DFT results

* HfO2 [Pca21], Ti on Hf's site next to interstitial O: r2SCAN (0/2+) level relative to the valence band maximum 0.20 eV, (2-/0) level relative to the valence band maximum 1.60 eV, (3-/2-) level relative to the valence band maximum 3.59 eV, (4-/3-) level relative to the valence band maximum 4.64 eV
* BaSb₂Xe₅F₂₂ [Fmmm]: r2SCAN formation energy -1.76 eV per atom